DFT results

r2SCAN predicts that Sr3Au8Bi intermetallic in R3m, rhombohedral has a Sr 4d partial density of states at the Fermi level per eV per Sr atom of 0.33, an Au 5d partial density of states at the Fermi level per eV per Au atom of 0.083, a Bi 6s partial density of states at the Fermi level per eV per Bi atom of 0.027 and a Bi 6p partial density of states at the Fermi level per eV per Bi atom of 0.49.
r2SCAN+rVV10 predicts that LaPtSb (lanthanum platinum antimonide) in P6_3/mmc, hexagonal has a La 5d partial density of states at the Fermi level per eV per La atom of 0.40, a La 4f partial density of states at the Fermi level per eV per La atom of 0.034, a Pt 5d partial density of states at the Fermi level per eV per Pt atom of 0.049, a Sb 5s partial density of states at the Fermi level per eV per Sb atom of 0.006 and a Sb 5p partial density of states at the Fermi level per eV per Sb atom of 0.088.
r2SCAN gives AgIn intermetallic in P2_1/m, monoclinic an Ag 4d partial density of states at the Fermi level per eV per Ag atom of 0.041, an In 5s partial density of states at the Fermi level per eV per In atom of 0.11 and an In 5p partial density of states at the Fermi level per eV per In atom of 0.32.
r2SCAN gives Ca3Ir4Si4 (calcium iridium silicide) in Immm, orthorhombic a Ca 3d partial density of states at the Fermi level per eV per Ca atom of 0.22, an Ir 5d partial density of states at the Fermi level per eV per Ir atom of 0.33 and a Si 3p partial density of states at the Fermi level per eV per Si atom of 0.35.
r2SCAN predicts that Co2RuIr9 in P4/mmm has a Co 3d partial density of states at the Fermi level per eV per Co atom of 0.99, a Ru 4d partial density of states at the Fermi level per eV per Ru atom of 0.88 and an Ir 5d partial density of states at the Fermi level per eV per Ir atom of 0.76.
r2SCAN gives CuScTiS4 (copper scandium titanium sulfide) in Imma, orthorhombic a Cu 3d partial density of states at the Fermi level per eV per Cu atom of 0.041, a Sc 3d partial density of states at the Fermi level per eV per Sc atom of 0.008, a Ti 3d partial density of states at the Fermi level per eV per Ti atom of 0.061 and a S 3p partial density of states at the Fermi level per eV per S atom of 0.022.
r2SCAN predicts that Pd5Zn2Al intermetallic in I4/mmm, tetragonal has a Pd 4d partial density of states at the Fermi level per eV per Pd atom of 0.23, a Zn 3d partial density of states at the Fermi level per eV per Zn atom of 0.010 and an Al 3p partial density of states at the Fermi level per eV per Al atom of 0.40.
r2SCAN gives Y3Rh2PdSn3 in P-62m an Y 4d partial density of states at the Fermi level per eV per Y atom of 0.41, a Rh 4d partial density of states at the Fermi level per eV per Rh atom of 0.40, a Pd 4d partial density of states at the Fermi level per eV per Pd atom of 0.096, a Sn 5s partial density of states at the Fermi level per eV per Sn atom of 0.016 and a Sn 5p partial density of states at the Fermi level per eV per Sn atom of 0.32.
r2SCAN predicts that Sc3AuZn intermetallic in Cmcm, orthorhombic has a Sc 3d partial density of states at the Fermi level per eV per Sc atom of 0.67, an Au 5d partial density of states at the Fermi level per eV per Au atom of 0.097 and a Zn 3d partial density of states at the Fermi level per eV per Zn atom of 0.009.
r2SCAN gives L21 AlCrFe2 a Fe 3d partial density of states at the Fermi level per eV per Fe atom of 0.66, a Cr 3d partial density of states at the Fermi level per eV per Cr atom of 0.73 and an Al 3p partial density of states at the Fermi level per eV per Al atom of 0.18.
r2SCAN gives Mg5Ag2 intermetallic in Ibam, orthorhombic an Ag 4d partial density of states at the Fermi level per eV per Ag atom of 0.023.
r2SCAN gives ZrCu6Al6 intermetallic in Immm, orthorhombic a Zr 4d partial density of states at the Fermi level per eV per Zr atom of 1.36, a Cu 3d partial density of states at the Fermi level per eV per Cu atom of 0.091 and an Al 3p partial density of states at the Fermi level per eV per Al atom of 0.26.
r2SCAN predicts that La2Pt3Sn5 in Cmc21 has a La 5d partial density of states at the Fermi level per eV per La atom of 0.27, a La 4f partial density of states at the Fermi level per eV per La atom of 0.072, a Pt 5d partial density of states at the Fermi level per eV per Pt atom of 0.12, a Sn 5s partial density of states at the Fermi level per eV per Sn atom of 0.061 and a Sn 5p partial density of states at the Fermi level per eV per Sn atom of 0.16.
r2SCAN+rVV10 predicts that BaFeC (barium iron carbide) in P4/nmm, tetragonal has a Ba 5d partial density of states at the Fermi level per eV per Ba atom of 0.86, a Fe 3d partial density of states at the Fermi level per eV per Fe atom of 0.70 and a C 2p partial density of states at the Fermi level per eV per C atom of 0.11.
r2SCAN predicts that LaPd4Pt2 intermetallic in I4/mmm, tetragonal has a La 5d partial density of states at the Fermi level per eV per La atom of 0.21, a La 4f partial density of states at the Fermi level per eV per La atom of 0.018, a Pd 4d partial density of states at the Fermi level per eV per Pd atom of 0.45 and a Pt 5d partial density of states at the Fermi level per eV per Pt atom of 1.00.
r2SCAN predicts that BaCu2GaSe4 (barium copper gallium selenide) in I-42m, tetragonal has a Ba 5d partial density of states at the Fermi level per eV per Ba atom of 0.10, a Cu 3d partial density of states at the Fermi level per eV per Cu atom of 0.70, a Ga 4s partial density of states at the Fermi level per eV per Ga atom of 0.005, a Ga 4p partial density of states at the Fermi level per eV per Ga atom of 0.069 and a Se 4p partial density of states at the Fermi level per eV per Se atom of 0.54.